DFT results

With LDA, we obtain for MgZn2Se3 (P3m1) a lowest zone-centre optic mode frequency (negative when imaginary) of 44.56 cm^-1.
Calculations on O₄Sc₂Zn (R3m, No. 160) with r2SCAN+D3(BJ)-ATM yield a lowest zone-centre optic mode frequency (negative when imaginary) of 96.65 cm^-1, a mean electronic dielectric constant ε∞ of 4.145, an orientationally averaged refractive index in the long-wavelength limit of 2.036 and a birefringence (ne − no) of -0.050.
Calculations on Ga₃Hf₂Ir₃Mg₃Ti (Imm2, No. 44) ((001)-plane biaxial strain: +3.6%) with PBEsol yield a lowest zone-centre optic mode frequency (negative when imaginary) of 40.91 cm^-1.
With PBEsol, we obtain for Al₇As₃NP₃ (R3m, No. 160) a lowest zone-centre optic mode frequency (negative when imaginary) of 42.49 cm^-1.
With r2SCAN, we obtain for Rb2SrCd2O4 (C2/m) a lowest zone-centre optic mode frequency (negative when imaginary) of 67.16 cm^-1, a mean electronic dielectric constant ε∞ of 3.510 and an orientationally averaged refractive index in the long-wavelength limit of 1.873.
Calculations on CaAg3Ga2 (Cmmm) (-1% biaxial strain in the (001) plane) with r2SCAN yield a lowest zone-centre optic mode frequency (negative when imaginary) of 52.50 cm^-1.
With PBEsol, we obtain for CHf₄N₃ (P4/mmm, No. 123) a lowest zone-centre optic mode frequency (negative when imaginary) of 109.0 cm^-1, a 300 K lattice-scattering resistivity in the basal plane of 13.14 micro-ohm cm, a c-axis ρe-ph at 300 K of 13.93 micro-ohm cm, an electron-phonon coupling parameter of 0.601 and a mean free path of electrons at 300 K of 6.707 nm.
With MACE-MPA-0+D3(BJ) (machine-learned potential), we obtain for Cl₂FOP (P2₁/c, No. 14) (at a pressure of 2 GPa) a lowest zone-centre optic mode frequency (negative when imaginary) of 44.64 cm^-1.
With r2SCAN, we obtain for Ir₃Mg (Imm2, No. 44) ((001)-plane biaxial strain: -2.25%) a lowest zone-centre optic mode frequency (negative when imaginary) of 123.3 cm^-1.
Calculations on S₂SeTeZn₄ (P3m1, No. 156) with r2SCAN yield a lowest zone-centre optic mode frequency (negative when imaginary) of 39.88 cm^-1, an average κL at 300 K of 10.14 W m⁻¹ K⁻¹, a basal-plane (⊥ c) lattice thermal conductivity at T = 300 K of 11.20 W m⁻¹ K⁻¹, a phonon thermal conductivity along the c-axis at 300 K of 8.032 W m⁻¹ K⁻¹ and an isotropic average of the lattice thermal conductivity tensor at 300 K in the absence of isotopic disorder of 10.57 W m⁻¹ K⁻¹.
With r2SCAN, we obtain for FrLuS₂ (P6₃/mmc, No. 194) (with the lattice vectors of FrLuSe₂) a lowest zone-centre optic mode frequency (negative when imaginary) of 25.79 cm^-1, a mean electronic dielectric constant ε∞ of 4.593, an orientationally averaged refractive index in the long-wavelength limit of 2.143 and a birefringence (ne − no) of -0.087.
Calculations on Hg₆S₅Se (P31m, No. 157) with PET-OMat-S (machine-learned potential) yield a lowest zone-centre optic mode frequency (negative when imaginary) of 25.07 cm^-1.
Calculations on CaLiSr (P4/nmm, No. 129) with PBEsol yield a lowest zone-centre optic mode frequency (negative when imaginary) of 61.87 cm^-1.
With PBEsol+D3, we obtain for iodine(III) chloride (ICl₃) (P1̄, No. 2) (at a pressure of 4 GPa) a lowest zone-centre optic mode frequency (negative when imaginary) of 63.76 cm^-1.
Calculations on Ag₂HgS₂Se₂Si (C2, No. 5) with PBEsol yield a lowest zone-centre optic mode frequency (negative when imaginary) of 22.57 cm^-1.
Calculations on Al₂SSe₂ (Cm, No. 8) with PET-OMAD-S (machine-learned potential) yield a lowest zone-centre optic mode frequency (negative when imaginary) of 51.74 cm^-1, an average κL at 300 K of 6.819 W m⁻¹ K⁻¹ and an isotropic average of the lattice thermal conductivity tensor at 300 K in the absence of isotopic disorder of 7.071 W m⁻¹ K⁻¹.
Calculations on AlLaLi₂O₄ (I4̄2m, No. 121) ((110)-plane biaxial strain: +2.4%) with r2SCAN+D3(BJ) yield a lowest zone-centre optic mode frequency (negative when imaginary) of 168.3 cm^-1, a mean electronic dielectric constant ε∞ of 3.530 and an orientationally averaged refractive index in the long-wavelength limit of 1.879.
With SevenNet-l3i5 (machine-learned potential), we obtain for Co2ZnGe2 (P-3m1) (on the lattice of Co2SiGe2) a lowest zone-centre optic mode frequency (negative when imaginary) of 140.6 cm^-1.
With PBEsol, we obtain for cadmium(II) oxide (CdO) (P3m1, No. 156) a lowest zone-centre optic mode frequency (negative when imaginary) of 27.33 cm^-1, an average κL at 300 K of 8.035 W m⁻¹ K⁻¹, a basal-plane (⊥ c) lattice thermal conductivity at T = 300 K of 8.674 W m⁻¹ K⁻¹ and an isotropic average of the lattice thermal conductivity tensor at 300 K in the absence of isotopic disorder of 8.304 W m⁻¹ K⁻¹.
With r2SCAN, we obtain for AsGa₅PSb₃ (R3m, No. 160) ((101̄0)-plane biaxial strain: +1.6%) a lowest zone-centre optic mode frequency (negative when imaginary) of 37.27 cm^-1.
With LDA, we obtain for Cd₂SSe₃Zn₂ (P3m1, No. 156) a lowest zone-centre optic mode frequency (negative when imaginary) of 29.54 cm^-1.
With HSE06, we obtain for CdCu₂S₄Si (Pc, No. 7) (with the lattice vectors of Cu₂ZnSiS₄) a lowest zone-centre optic mode frequency (negative when imaginary) of 51.03 cm^-1.
Calculations on BaK₂Sb₂Sr (P4̄m2, No. 115) with PBEsol yield a lowest zone-centre optic mode frequency (negative when imaginary) of 64.09 cm^-1.
With r2SCAN, we obtain for elpasolite caesium silver bismuth chloride ((001)-plane biaxial strain: -2.4%) a lowest zone-centre optic mode frequency (negative when imaginary) of -33.89 cm^-1, a mean electronic dielectric constant ε∞ of 3.866, an orientationally averaged refractive index in the long-wavelength limit of 1.966 and a birefringence (ne − no) of -0.057.